First-principles data

DFT (r2SCAN) run on CsPaV2O8 (P-3m1) finished: formation energy relative to the convex hull = 0.0 meV atom⁻¹, cohesive energy per atom = 6.21 eV per atom, density = 4.00 g/cc, heat of formation with spin-orbit effects included = -2.959 eV per atom
DFT (r2SCAN) run on strontium platinum rhodium oxide SrPtRhO₆ (#149) finished: formation energy relative to the convex hull = 47 meV atom⁻¹, cohesive energy per atom = 4.57 eV per atom, density = 6.37 g/cc, heat of formation with spin-orbit effects included = -1.257 eV per atom
r²SCAN+U run on NaCuAlF6 (C2/c) finished: formation energy relative to the convex hull = 17 meV atom⁻¹, density = 3.51 g/cc
r²SCAN+rVV10 run on chromium neptunium selenide CrNpSe₄ (#10) finished: formation energy relative to the convex hull = 136 meV atom⁻¹, cohesive energy per atom = 4.29 eV per atom, density = 6.69 g/cc, heat of formation with spin-orbit effects included = -1.057 eV per atom